Mg3Zr4Al [P4/mmm] by DFT-PBEsol -> volume of the unit cell 164.7 Å³, number of formula units Z 1, volume per atom 20.58 Å³